Simulation summary

When Sr2Cu(AsO4)2 [C2/m] is calculated with r²SCAN+U, the mass density is 4.29 g/cm³.

When Ag2BaSnSe4(010) on an Ag5SbS4(110) substrate is calculated with r²SCAN+rVV10, the work of separation W_sep is 0.88 J/m², the shortest nearest-neighbor distance across the interface is 2.64 angstrom and the interface dipole potential step ΔV is -0.25 eV.

We ran r²SCAN on Ir5B2P(114) [I4/mcm] (remark: perhaps lowered by a distortion) and found that its γ_surf is 1.30 J/m².

We ran r²SCAN on a dilute Mo solute in AlTi4N3 [P63/mmc] (remark: it replaces Ti) and found that its solution energy at the solubility limit is 1.07 eV and its volume change is 0.0 Å³ per solute atom.

We ran r²SCAN on HfTiFe4 [F-43m] and found that its mean Hf Bader volume is 14.3 Å3, its mean Ti Bader volume is 11.1 Å3 and its mean Fe Bader volume is 14.5 Å3.

We ran r²SCAN on ErLuAg2O4 [P-3m1] and found that its energy separation ΔE to the next valence band is 0.00 eV.

We ran r²SCAN on Lu5Ge3O [P63/mcm] and found that its ω_p is 1.96 eV, its Fermi velocity v_F (rms) is 3.21 ×10⁵ m/s, its bulk resistivity × electron mean free path is 43.2 ×10⁻¹⁶ Ω m², its lowest free-carrier plasma energy is 1.81 eV, its plasma frequency along the direction where it is highest is 2.24 eV and its ρλ product along the best axis is 30.0 ×10⁻¹⁶ Ω m².

When KV4O10 [Cmcm] is calculated with r²SCAN+U, the magnetic moment is 0.07 μ_B/atom.